Computed values

Calculations on amorphous As39Te61 with r²SCAN+rVV10 (remark: a learned potential made the glass; this method failed its lab check; its conductivities tend to be low) yield an Allen–Feldman thermal conductivity κAF at T = 100 K of 0.131 W/m-K, an Allen–Feldman thermal conductivity κAF at T = 150 K of 0.136 W/m-K, an Allen–Feldman thermal conductivity κAF at T = 200 K of 0.137 W/m-K, an Allen–Feldman thermal conductivity κAF at T = 250 K of 0.138 W/m-K, an Allen–Feldman thermal conductivity κAF at T = 400 K of 0.139 W/m-K and an Allen–Feldman thermal conductivity κAF at T = 500 K of 0.140 W/m-K.

Calculations on Hg1 Sn1 Te4 Zn2 (#12) with DFT-HSE06 (remark: doubtful: it includes the strain energy of another functional's geometry) yield an E_form of -0.23 eV per atom.

Calculations on Co1 Ni2 Sc8 (#12) with DFT-r2SCAN yield an on-site magnetic moment m_Co of -1.08 μB.

Experiment gives unstrained MnAlGe (Cu2Sb type, P4/nmm) a saturation moment per atom of 0.567 μB. With vdW-DF-cx, we obtain for Cu2Sb-type MnAlGe (P4/nmm) (+1% uniaxial strain along [001]) a magnetization M of 0.70 μB per atom.

Calculations on Re3Fe3Ga2 (Pmmm) with DFT-r2SCAN yield a volume of 13.5 A^3/atom.

With DFT-r2SCAN, we obtain for MgVGe (P4/nmm) a C_abs/V of a small sphere in water (400–700 nm) of 11 μm²/μm³ and a C_abs/V of a small sphere in water (700–1350 nm) of 3.9 μm²/μm³.

Calculations on the tantalum-yttrium pair (Ta_{Hf}–Y_{Hf}) in hafnia (HfO₂) (#29) with DFT-HSE06 (remark: some electrons of Ta_Hf–Y_Hf(-6) may be the host's own; Ta_Hf–Y_Hf(-6) may not be converged) yield a magnetic moment (q = -6) of 0 μB.

Calculations on In4AlPSb4 (R3m) with PET-OMAD-S (machine-learned potential) yield an incompressibility of 47 GPa.

With r²SCAN+rVV10, we obtain for C22H28MnN4O6 (P-1) a paramagnetic Curie temperature θp of -0.79 K.

Calculations on Cu1 P3 W2 (#12) with DFT-r2SCAN yield a C_abs/V of a small sphere in water (400–700 nm) of 12 μm²/μm³ and a C_abs/V of a small sphere in water (700–1350 nm) of 5.0 μm²/μm³.

With DFT-r2SCAN, we obtain for NiAs-type nickel(II) telluride a minimum Ni–Ni interatomic distance of 2.66 Å and a closest Ni–Te contact distance of 2.67 Å.

Calculations on cubic HfO₂(110)/W(110) (Im3̄m) with r²SCAN+rVV10 (remark: it rests on a soft mode; an idealized interface; this method failed its lab check) yield a relaxed-ion inverse interface capacitance of -0.7 m²/F and a relaxed-ion interfacial contribution to the equivalent oxide thickness of -0.2 Å.

With r²SCAN+rVV10, we obtain for Sb3 Se4(001) (#12) (Se termination above Sb) a change in distance of the outermost Se atoms from the slab midplane on relaxation of 0.01 Å.

With DFT-r2SCAN, we obtain for the boron-beryllium pair (B_{Si}–Be_{Si}) in 4H-silicon carbide a binding energy Eb ((B_{Si}-Be_{Si}) (q = -1) formed from B_{Si} (q = -1) + Be_{Si} (q = 0), energy cost of separating the pair) of 0.56 eV, a binding energy Eb ((B_{Si}-Be_{Si}) (q = -2) formed from B_{Si} (q = -1) + Be_{Si} (q = -1), energy cost of separating the pair) of -0.13 eV and a binding energy Eb ((B_{Si}-Be_{Si}) (q = -3) formed from B_{Si} (q = -1) + Be_{Si} (q = -2), energy cost of separating the pair) of -0.99 eV.

With DFT-HSE06, we obtain for La2MgGeO6 (R-3) an E_form of -2.95 eV per atom.

With DFT-r2SCAN, we obtain for RuRhPt2 (I-4m2) a DOS at the Fermi level of 1.05 per eV per atom.

Calculations on Ge3 La2 Pt1(112̄1) (#191) with DFT-r2SCAN yield a surface energy of 1.04 J/m^2.

Calculations on Al1 Cr1 S3 (#36) with r²SCAN+rVV10 yield an electron effective mass along c of 0.78 mₑ, a me* along b of 1.7 mₑ and an effective mass of electrons along the crystallographic a axis of 1.8 mₑ.

With DFT-HSE06, we obtain for Ca1 K2 O4 Pb1 (#10) an E_form of -1.65 eV per atom.

Calculations on Ga1 P1 S1 Zn1 (#25) with DFT-r2SCAN yield a density of 4.10 g/cm3, an energy relative to the most stable decomposition products of 87 meV per atom and an E_coh per atom of 3.33 eV per atom.

With r²SCAN+rVV10, we obtain for Sr2BiInS5 (Cmc21) a spontaneous electric polarisation (Ps) of 30.1 μC/cm2, a barrier height for polarisation switching, upper bound of 119 meV per atom, a polar double-well depth (upper bound) of 119 meV per atom, an upper bound on the theoretical polarization switching field of 65.1 MV/cm and an energy of the nonpolar reference structure relative to the polar phase of 119 meV per atom.

With BLYP, we obtain for In2 La1 N5 Sc2 (#44) a theoretical minimum direct band gap of 0.870 eV.

With DFT-r2SCAN, we obtain for YSc5In2 (Pbam) a DOS at the Fermi level of 0.68 per eV per atom.

Calculations on free holes in Ba2 La1 S5 Sn1 (#36) with HSE06+SOC yield a Seebeck coefficient S at T = 600 K and doping concentration 1e+18 cm⁻³ of 3 uV/K, a Seebeck coefficient S at T = 600 K and doping concentration 1e+19 cm⁻³ of 3 uV/K, a Seebeck coefficient S at T = 600 K and doping concentration 1e+20 cm⁻³ of 2 uV/K and a Seebeck coefficient S at T = 600 K and doping concentration 1e+21 cm⁻³ of -4 uV/K.